DFT results

| Crystal | Symmetry | Method | Stabilisation energy of the self-trapped hole relative to the delocalised hole [eV] | Separation between the STH level and the top of the valence band [eV] |
|---|---|---|---|---|
| NaLaO2 | I41/amd | r2SCAN | 0.13 | 1.57 |
| sodium hexafluorotantalate (NaTaF6) | No. 148 | r2SCAN | 2.16 | 4.95 |
| NaNO2 | Imm2 | r2SCAN | 1.52 | 3.09 |
| Cs3ScICl5 | No. 15 | r2SCAN+rVV10 | 0.96 | 2.13 |
| BeSO4 | I-4 | r2SCAN | 1.15 | 2.77 |
| Sr2TeCl2 | No. 164 | r2SCAN+rVV10 | 0.18 | 0.67 |
| YBiO2Br2 | No. 51 | r2SCAN+rVV10 | 0.05 | 0.83 |
| GeSi3O8 | No. 154 | r2SCAN | 0.75 | 2.19 |
| LiPO3 | R3c | r2SCAN | 0.67 | 2.15 |
| K2HfTeO6 | No. 225 | r2SCAN+rVV10 | 0.33 | 1.22 |
| YTiO3Br | No. 12 | r2SCAN | 0.56 | 1.69 |